Crystal & Space group & Functional & Calculated band gap E$_g$ [eV] \\
\hline
MgTi$_2$NH & P3m1 & r2SCAN & 0.00 \\
Cu3MgO4 & P-1 & r2SCAN & 0.30 \\